We ran r2SCAN with HSE06 band edges on magnesium replacing copper in AgCuHgGeS4 [I-4, tetragonal] (in the growth that favours it most) and found that its defect formation energy at mid-gap is 0.21 eV.

We ran r2SCAN with HSE06 band edges on O vacancy in CaMgGe2O6 [C2/c] (site 8f at 0.14 0.26 0.66, in the growth that favours it most) (remark: further charges may be stable) and found that its defect formation energy at mid-gap is 0.63 eV.

When N on O's site in Sr6ScAl(BO3)6 [R-3] (site 18f at 0.03 0.88 0.14, in the growth that favours it most) is calculated with r2SCAN with HSE06 band edges, the defect formation energy at mid-gap is 1.76 eV.

When scandium replacing magnesium in Mg2BrCl3 [R-3m, rhombohedral] (site 9e at 0.5 0 0, in the growth that favours it most) is calculated with r2SCAN+rVV10 with HSE06 band edges, the defect formation energy at mid-gap is -0.48 eV.

When fluorine replacing oxygen in Gd2S3-type yttrium oxide [Pnma, orthorhombic] (site 4c at 0.03 0.25 0.39, in the growth that favours it most) is calculated with r2SCAN with HSE06 band edges, the defect formation energy at mid-gap is -1.71 eV.

We ran r2SCAN+rVV10 with HSE06 band edges on the niobium vacancy in niobium trisulfide [P21/c, monoclinic] (site 4e at 0.35 0.64 0.32, in the growth that favours it most) (remark: further charges may be stable) and found that its defect formation energy at mid-gap is 0.81 eV.

We ran r2SCAN with HSE06 band edges on phosphorus replacing silicon in K3ErSi3O8(OH)2 [Pnma, orthorhombic] (site 8d at 0.1 0.6 0.91, in the growth that favours it most) and found that its defect formation energy at mid-gap is 0.69 eV.

When the carbon vacancy in novgorodovaite (Ca2(C2O4)Cl2·2H2O) (in equilibrium with the phases into which the crystal would decompose) is calculated with r2SCAN with HSE06 band edges (remark: further charges may be stable), the defect formation energy at mid-gap is 3.42 eV.